Simulation summary

compound, theory, remark, result
SrSn2As2(0001) grown on WSi2(101), r2SCAN+rVV10, -, ideal work of separation 0.88 J m-2; shortest interatomic distance across the interface 2.61 Å; contact potential -1.48 eV
P21/c MoO2(10-1) on F-43m AlAs(110), r2SCAN+rVV10, this method failed a lab check: work of separation, ideal work of separation 1.00 J m-2
Ge2Sb2Te5(0001) grown on Bi4Te3(10-14), r2SCAN+rVV10, -, ideal work of separation 0.33 J m-2; shortest interatomic distance across the interface 3.19 Å
SrCN2(01-12) grown on CuGaS2(101), r2SCAN+rVV10, -, ideal work of separation 0.664 J m-2; shortest interatomic distance across the interface 1.97 Å; interface dipole Δ -1.04 eV
V3Sb(100) grown on CuAl2(101), r2SCAN+rVV10, -, ideal work of separation 3.49 J m-2; shortest interatomic distance across the interface 2.47 Å; contact potential -1.02 eV
Pnma MoGe2(001) on I4/mmm Ca4Sb2O(001), r2SCAN+rVV10, this method failed a lab check: work of separation, ideal work of separation 1.08 J m-2
Tl(0001) on top of rock salt-type TaC(001), r2SCAN+rVV10, -, ideal work of separation 0.96 J m-2; work of adhesion (lesser of the work of separation and twice the metal surface energy) 0.94 J m-2; θc 0 °; interface spacing 2.79 Å
MoO3(100) grown on BiOF(001), r2SCAN+rVV10, -, ideal work of separation 0.275 J m-2; shortest interatomic distance across the interface 3.03 Å; interface dipole Δ 0.183 eV
PdCoO2(0001) grown on Bi2Ru2O7(111), r2SCAN+rVV10, -, ideal work of separation 3.12 J m-2; shortest interatomic distance across the interface 1.99 Å
VN(100) grown on SrHfO3(010), r2SCAN+rVV10, this method failed a lab check: work of separation, ideal work of separation 2.24 J m-2
trigonal La2O3(0001) grown on ε-GaSe(0001), r2SCAN+rVV10, -, ideal work of separation 0.406 J m-2; shortest interatomic distance across the interface 3.49 Å; interface dipole Δ 0.231 eV
Fm-3m YSb(100) on P6/mmm TiB2(10-12), r2SCAN+rVV10, -, ideal work of separation 2.42 J m-2; shortest interatomic distance across the interface 2.78 Å; contact potential 0.65 eV
Ru(0001) grown on cubic CdS(111)A, r2SCAN+rVV10, this method failed a lab check: work of separation, ideal work of separation 1.98 J m-2
LaPd3(111) grown on B6P(0001), r2SCAN+rVV10, this method failed a lab check: work of separation, ideal work of separation 3.13 J m-2
Ti2AlN(0001) grown on CaZn2P2(0001), r2SCAN+rVV10, this method failed a lab check: work of separation, ideal work of separation 2.70 J m-2
orthorhombic SrZrO3(010) grown on BaZrN2(001), r2SCAN+rVV10, -, ideal work of separation 2.83 J m-2; shortest interatomic distance across the interface 2.21 Å; interface dipole Δ 2.09 eV
Zr(0001) on top of zircon-type HfSiO4(100), r2SCAN+rVV10, this method failed its lab check, ideal work of separation 1.77 J m-2; work of adhesion (lesser of the work of separation and twice the metal surface energy) 1.77 J m-2; θc 95 °
Ta(110) grown on MoC(10-10), r2SCAN+rVV10, -, ideal work of separation 6.28 J m-2; shortest interatomic distance across the interface 2.16 Å; contact potential -0.51 eV
"BaO(100) grown on K2Se(110), coincidence cell 2", r2SCAN+rVV10, -, ideal work of separation 0.364 J m-2; shortest interatomic distance across the interface 2.87 Å; interface dipole Δ -0.514 eV
A15 W(110) grown on Ti3AlN(110), r2SCAN+rVV10, -, ideal work of separation 5.38 J m-2; shortest interatomic distance across the interface 2.56 Å; contact potential 1.27 eV
CuInSe2(110) grown on Si2CN4(100), r2SCAN+rVV10, -, ideal work of separation 0.790 J m-2; shortest interatomic distance across the interface 1.90 Å; interface dipole Δ -0.713 eV
BaMg2Sb2(0001) grown on CuGaSe2(110), r2SCAN+rVV10, -, ideal work of separation 0.688 J m-2; shortest interatomic distance across the interface 2.50 Å; interface dipole Δ -1.32 eV
Pd3S(001) grown on Dy(10-10), r2SCAN+rVV10, -, ideal work of separation 3.97 J m-2; shortest interatomic distance across the interface 2.48 Å
ScAlN2(010) [wurtzite (10-10)] grown on ZnV2O6(001), r2SCAN+rVV10, -, ideal work of separation 2.13 J m-2; shortest interatomic distance across the interface 1.89 Å; interface dipole Δ -2.14 eV
Bi(0001) on top of B-terminated CuAl2-type W2B(001), r2SCAN+rVV10, -, ideal work of separation 1.06 J m-2; work of adhesion (lesser of the work of separation and twice the metal surface energy) 0.62 J m-2; θc 0 °; interface spacing 2.06 Å
"TbN(100) grown on Ge(111), coincidence cell 3", r2SCAN+rVV10, -, ideal work of separation 1.35 J m-2; shortest interatomic distance across the interface 1.98 Å; interface dipole Δ -2.12 eV
Fm-3m ZrC(100) on P63/mmc Ti2AlC(0001), r2SCAN+rVV10, -, ideal work of separation 3.43 J m-2; shortest interatomic distance across the interface 2.22 Å; contact potential -0.570 eV
KErTe2(10-14) grown on Y2SiO5(20-1), r2SCAN+rVV10, -, ideal work of separation 0.78 J m-2; shortest interatomic distance across the interface 2.02 Å; interface dipole Δ 0.41 eV
I41/amd Mo2N(101) on R-3m PtCoO2(0001), r2SCAN+rVV10, -, ideal work of separation 6.54 J m-2; shortest interatomic distance across the interface 2.43 Å; contact potential -1.71 eV
NbC(100) grown on Er(0001), r2SCAN+rVV10, -, ideal work of separation 3.04 J m-2; shortest interatomic distance across the interface 2.39 Å; contact potential 0.274 eV
"CdF2(111) grown on AlP(111)B, coincidence cell 3", r2SCAN+rVV10, -, ideal work of separation 1.38 J m-2; shortest interatomic distance across the interface 1.79 Å; interface dipole Δ -0.481 eV
hexagonal YSi2(10-10) grown on BaZrN2(001), r2SCAN+rVV10, this method failed a lab check: work of separation, ideal work of separation 1.32 J m-2